r²SCAN+rVV10 with HSE06 band edges run on ordered ZnTe0.25Se0.75 (P-43m, #215), interstitial selenium (Se_i) finished: charge-state transition level (0/2-) referenced to the VBM = 2.11 eV, charge-state transition level (0/2-) under the CBM = 0.02 eV
r²SCAN and r²SCAN+rVV10 run on LaSrPSe (R3m, #160) finished: no = 2.769, refractive index for polarisation parallel to the c-axis = 2.596
r²SCAN shifted to the HSE06 gap run on ZnCuRbF6 (Imma, #74) finished: n(0) = 1.68, high-frequency relative permittivity = 2.83, refractive index at 589 nm = 1.79, birefringence Δn at long wavelengths = 0.024, refractive-index anisotropy at 589 nm = 0.024, optical absorption edge at 1 μm⁻¹ (direct transitions only) = 2.76 eV
r²SCAN+D3(BJ) run on VSeSN3Cl2 (P-1, #2) finished: D_calc = 3.066 g/cc, average distance from each atom to its closest neighbor = 1.809 angstrom, unit cell dimension a = 5.654 angstrom, b = 7.052 angstrom, lattice parameter c = 7.721 angstrom, average distance from S to its 2 nearest neighbors = 1.557 angstrom
r2SCAN run on elpasolite-type GaNaK2F6 (Fm-3m, #225) finished: total magnetic moment per atom = 0.00 μB/atom
r2SCAN run on PdCl2, neutral Cl vacancy in a sheet, 36-atom cell finished: E_vac − E_VBM = 6.22 eV
r2SCAN run on Al9Mg2Ca3 (Immm, #71) finished: spectral reflectance R(λ) at 450 nm = 69 %, spectral reflectance R(λ) at 550 nm = 66 %, spectral reflectance R(λ) at 633 nm = 62 %, spectral reflectance R(λ) at 650 nm = 62 %
r²SCAN+rVV10 with HSE06 band edges run on Ga2Cu2Te3S (C2, #5), gallium-site silicon (Si_Ga) finished: free-to-bound emission linewidth at 300 K (hole capture in charge state 0) = 0.32 eV
r²SCAN+rVV10 run on BiAgCaCl6 (P-31c, #163) finished: centre of gravity of the occupied Cl 3p states with respect to the top of the valence band = -2.36 eV
r2SCAN run on Zn4Li10O9 (P4_2/nmc, #137), 300 K finished: cubic-to-harmonic force ratio in percent at classical thermal displacements = 24, four-phonon percentage of the total scattering rate of heat-carrying phonons = 5, percentage of κ_lat carried by phonon coherences = 12
r2SCAN run on CdCu2SiTe2S2 (C2, #5) (remark: signs depend on the cell's orientation) finished: lattice-mediated part of the Pockels coefficient r32 = 1.02 pm/V, lattice-mediated part of the Pockels coefficient r43 = 0.49 pm/V, lattice-mediated part of the Pockels coefficient r63 = 0.65 pm/V, lattice-mediated part of the Pockels coefficient r52 = 0.52 pm/V, lattice-mediated part of the Pockels coefficient r22 = 0.67 pm/V, lattice-mediated part of the Pockels coefficient r41 = 0.09 pm/V
r²SCAN+U run on KCr(C2O4)2·2H2O (C2/m) finished: DOS effective mass md* of the conduction band = 6.8 m₀, NC (300 K) = 4.5e+20 cm^-3, energy difference from the first conduction band to the next with the same spin = 0.01 eV, spin splitting between the conduction band edges = 0.07 eV, effective mass (holes) = 7.1 m₀, effective hole mass for density of states calculations = 7.5 m₀
r²SCAN with HSE06 band edges run on AgBi3O10P2 (P1, #1), oxygen-site nitrogen (N_O), 1a position with (x, y, z) = (0.21, 0.51, 0.73) (remark: further charges may be stable) finished: number of unpaired electrons in the 0 charge state = 1, number of unpaired electrons in the -1 charge state = 0.00
r²SCAN+rVV10 run on Y3Te2 (R-3m, #166) finished: intraband plasma frequency = 1.95 eV, r.m.s. Fermi speed = 2.86 ×10⁵ m/s, product of electrical resistivity ρ and carrier mean free path λ = 39.4 ×10⁻¹⁶ Ω m², minimum unscreened plasma frequency = 1.79 eV, maximum Drude plasma frequency = 2.02 eV, ρλ along the most favorable axis = 35.3 ×10⁻¹⁶ Ω m²
PBEsol run on GaAgCaTe3 (Cm, #8) finished: lowest zone-center optical phonon frequency (negative if imaginary) = 17.88 1/cm
r2SCAN run on π-GdBO3 (C2/c, #15) finished: Curie–Weiss temperature = -9.0 K